Simulation summary

ordered Cd0.25Zn0.75Se (#215), Co interstitial by the study of a defect (r2SCAN, against HSE06's band edges) → ΔEf of the defect at midgap under optimal growth conditions for its formation 1.66 eV, formation energy of the interstitial with the Fermi level at midgap, referenced to the pure element 1.66 eV